Simulation summary

Compound; Symmetry; Functional; Result
La2AlSi2; P4/mbm, #127; DFT-r2SCAN; "La 5d electron count per atom (filled states) 2.3; occupied La 5d band center relative to the Fermi level -2.33 eV; La 4f electron count per atom (filled states) 0.2; occupied La 4f band center relative to the Fermi level -1.77 eV; Al 3p electron count per atom (filled states) 1.9; occupied Al 3p band center relative to the Fermi level -2.73 eV"
Ba4CaZn5; P4/mmm; DFT-r2SCAN; "small-sphere absorption in water over the 400–700 nm range 38 μm²/μm³; small-sphere absorption in water over the 700–1350 nm range 7.2 μm²/μm³"